First-principles data

| crystal | symmetry | functional | result |
|---|---|---|---|
| chalcopyrite AgInSe2 | - | HSE06+D3 | volume of the conventional unit cell 430.4 Å³; number of formula units Z 4; volume per atom 26.90 Å³ |
| P1 Pd2 | Fm-3m | r2SCAN | volume of the conventional unit cell (12 atoms) 184.2 Å³ |
| K4 La3 S8 Tl1 | R-3m | r2SCAN+rVV10 | volume of the conventional unit cell (hexagonal axes, Z = 3) 1338 Å³ |
| Cu1 Pt6 Zr1 | P4/mmm | EAM (force field) | volume of the conventional unit cell 123.9 Å³; number of formula units Z 1 |
| Al1 Ca3 | P-6m2 | r2SCAN+D3(BJ) | volume of the conventional unit cell 141.2 Å³; number of formula units Z 1 |
| MoW3Ir2Cu2 | C222 | PBEsol | volume of the conventional unit cell 226.3 Å³; number of atoms in the cell 16; volume per atom 14.14 Å³ |
| TiNb2Co4Al5 | Pm | r2SCAN | volume of the conventional unit cell 164.0 Å³; number of formula units Z 1 |
| Nb1 O4 Sr2 | I4/mmm | r2SCAN | volume of the conventional unit cell 204.3 Å³; number of formula units Z 2 |
| Al3 As3 In1 Sb1 | P3m1 | LDA | volume of the conventional unit cell (8 atoms) 203.1 Å³; volume per atom 25.38 Å³ |
| Bi3SbSe2Te4 | R3m | HSE06+D3(BJ) | volume of the conventional unit cell (hexagonal axes, 30 atoms) 900.6 Å³; volume per atom 30.02 Å³ |
| Al1 Ca1 Ga1 S4 | P4/nbm | vdW-DF3-opt1 | volume of the conventional unit cell (Z = 2) 298.3 Å³; volume per atom 21.31 Å³ |
| Al1 Li1 Pd1 Zr1 | F-43m | WC | volume of the conventional unit cell (16 atoms) 252.4 Å³; volume per atom 15.78 Å³ |
| Al3 Mo1 Pt1 Ti1 | Amm2 | PET-OMat-S (machine-learned potential) | volume of the conventional unit cell 183.5 Å³; number of formula units Z 2 |
| Sn2Si3 | Cm | vdW-DF2 | volume of the conventional unit cell 555.1 Å³; number of formula units Z 4 |
| Bi1 Cl8 Ta1 | P2 | PBE+D3(BJ) | volume of the conventional unit cell (Z = 1) 292.6 Å³ |
| Pb4 S1 Te3 | Pm-3m | PBE | volume of the conventional unit cell 268.8 Å³; number of formula units Z 1 |
| C1 Ga1 Y1 | Cmcm | r2SCAN+rVV10 | volume of the conventional unit cell 190.3 Å³; number of atoms in the cell 12; volume per atom 15.86 Å³ |
| O4 Si1 Zr1 | P63mc | PBEsol | volume of the conventional unit cell (Z = 2) 280.9 Å³; volume per atom 23.41 Å³ |
| B2 Ni1 W1 | Pnma | PBE | volume of the conventional unit cell (16 atoms) 148.2 Å³ |
| Bi2 O3 | Fdd2 | PET-MAD-S 1.6 (machine-learned potential) | volume of the conventional unit cell (Z = 8) 697.6 Å³ |
| Ge1 I1 O2 Sb1 | I4mm | revTPSS | volume of the conventional unit cell 187.8 Å³; number of atoms in the cell 10 |
| Ag3 Mo4 | Fmmm | HSE06 | volume of the conventional unit cell (Z = 4) 450.4 Å³ |
| AlPoAt | Pnma | r2SCAN+rVV10 | volume of the conventional unit cell (Z = 4) 461.4 Å³ |
| Ga2 Mg1 Pt2 Sc1 | P-3m1 | PET-MAD-S 1.6 (machine-learned potential) | volume of the conventional unit cell (6 atoms) 99.49 Å³; volume per atom 16.58 Å³ |
| Au6 Sb1 Ta1 | P4/mmm | MACE-MPA-0 (machine-learned potential) | volume of the conventional unit cell (8 atoms) 152.3 Å³ |
| HfPdAu6 | C2 | r2SCAN | volume of the conventional unit cell (48 atoms) 837.0 Å³ |
| Gd1 H1 O1 | R-3m | r2SCAN | volume of the conventional unit cell (hexagonal axes) 239.2 Å³; number of formula units Z 6; volume per atom 13.29 Å³ |
| Bi1 Br5 Cs1 Cu1 | C2/c | r2SCAN+rVV10 | volume of the conventional unit cell 1127 Å³; number of atoms in the cell 32 |
| Be1 Cd2 Se4 Zn1 | R3m | PET-MAD-S 1.6 (machine-learned potential) | volume of the conventional unit cell (hexagonal axes) 581.9 Å³; number of atoms in the cell 24 |
| FeMn6Pd | Pmm2 | MACE-MPA-0 (machine-learned potential) | volume of the conventional unit cell (8 atoms) 95.13 Å³; volume per atom 11.89 Å³ |
| Mn6 Sc1 Sn6 | P6/mmm | r2SCAN | volume of the conventional unit cell (13 atoms) 243.5 Å³ |
| Pt3Au3Zn2Al4 | P-3m1 | revTPSS | volume of the conventional unit cell (Z = 1) 178.7 Å³; volume per atom 14.89 Å³ |